Simulation summary

Crystal  Symmetry  Method  Average volume per atom [A^3/atom]
Ag2AlTi  Cmcm  r2SCAN  16.6